Formula  Space group  Functional  Result
Be2SnSiP4  I-4  PBEsol  volume of the unit cell (16 atoms) 287.1 Å³
La<sub>2</sub>ZnSnO<sub>6</sub>  #225  PBEsol  volume of the unit cell 511.2 Å³; number of formula units Z 4